Computed values

DFT-r2SCAN run on Cu-Au-Al compound Cu₄Au₄Al₃ in I4/mmm finished: ħω_p (intraband, unscreened) = 6.57 eV, lowest principal unscreened plasma frequency = 4.43 eV, lowest plasmon energy ħω_pl = 12.82 eV, Q_LSP (−ε′/ε″) at 633 nm = 1.4, solar absorptivity of the opaque material = 27 %, T_lum (film thickness 10 nm) = 33 %
PET-MAD-S 1.6+D3(BJ) (machine-learned potential) run on FNS in P-42₁c, pressurized to 4 GPa finished: mean atomic volume = 12.3 Å3/atom
r2SCAN with HSE06 band edges run on BiCuOSe in P4/nmm, Ni on Cu's site finished: zero-phonon transition energy for hole capture by the q = 0 defect = 0.88 eV, Franck–Condon shift for hole capture at charge 0 = 0.53 eV, average phonon energy for hole capture in charge state 0 = 7 meV, lower limit of the Huang-Rhys parameter for hole capture at q = 0 = 79.0, classical activation barrier to radiationless hole capture at a centre of charge 0 = 0.06 eV
DFT-HSE06 run on barium rhodium iridium germanide (Ba₂Rh₃IrGe₄) in P-4m2 finished: theoretical band gap = 0.00 eV
r2SCAN shifted to the HSE06 gap run on HoGaO3 in Pnma finished: refractive index at 589 nm for light polarized along a = 2.01, nb(589 nm) = 1.98, c-axis refractive index at 589 nm = 2.01
DFT-HSE06 run on lithium zirconium titanium oxide (Li₄ZrTiO₆) in C2 finished: theoretical band gap = 5.05 eV
optPBE-vdW run on MnFe3Co2Ni2 in Amm2, at 10 GPa finished: magnetic moment = 1.05 μB per atom
SG4 run on Hg2SeTe in R3m finished: theoretical band gap = 0.00 eV
DFT-r2SCAN run on w-AlN, germanium–vacancy complex (GeAl–VN) (remark: Ge_Al–v_N(-4) may not be converged; a lower state of Ge_Al–v_N(-3) may be missing) finished: (3−/4−) CTL above the VBM = 4.90 eV
r2SCAN+U run on manganese thorium oxide (MnThO₃) in Pnma finished: enthalpy of formation = -3.22 eV atom⁻¹
DFT-r2SCAN run on barium copper scandium telluride (BaCuScTe₃) in Cmcm finished: hole effective mass in the Fröhlich model = 0.36 m_0, me* (Fröhlich model) = 0.63 m_0
r2SCAN+SOC run on La₃Mg₂O₁₄Sb₃ in R-3m, holes in the valence band finished: Seebeck coefficient (1e+18 cm⁻³ doping, 900 K) = 848 μV K⁻¹, Seebeck coefficient (1e+19 cm⁻³ doping, 900 K) = 650 μV K⁻¹, Seebeck coefficient (1e+20 cm⁻³ doping, 900 K) = 452 μV K⁻¹, Seebeck coefficient (1e+21 cm⁻³ doping, 900 K) = 256 μV K⁻¹